Simulation summary

crystal	symmetry	case	functional	result
Cd16Ge15RuN32	P1	-	r2SCANh	theoretical density 6.82 g/cm³; decomposition energy ΔEd (compound minus competing phases) 50 meV per atom
Ca2NbIr3	P63/mmc	-	r²SCAN	density of states at the Fermi energy including spin-orbit interaction 0.55 per eV per atom; cohesive energy with SOC 5.52 eV atom⁻¹
sodium ozonide	P21	-0.5% [001] uniaxial strain	LDA	calculated bandgap energy 0.0 eV
Mg4AgZn2	R-3m	-	r²SCAN	R(450 nm) 76 %; R(550 nm) 76 %; R(633 nm) 71 %; R(650 nm) 69 %
Y4SiI5	C2/m	-	r2SCAN+rVV10	EFG tensor eigenvalue Vzz for Si 0.71 ×10²¹ V/m²; η of the EFG at Si 0.75
Fe2CoNi5	Pmmm	+2.4% [001] uniaxial strain	GGA-PBEsol	magnetic moment 1.3 μB/atom
W(110)/LaAlO3(10−10) (rhombohedral perovskite structure) interface	-	-	r2SCAN+rVV10 with HSE06 band edges	Schottky barrier to the conduction band 1.49 eV
anti-CdCl2-type cesium oxide	-	free carriers (electrons)	r2SCAN with spin–orbit coupling	peak thermoelectric power factor per relaxation time at room temperature 2.5 ×10¹⁰ W/(m K² s); peak thermoelectric power factor per relaxation time at 600 K 6.8 ×10¹⁰ W/(m K² s); peak thermoelectric power factor per relaxation time at 900 K 12 ×10¹⁰ W/(m K² s)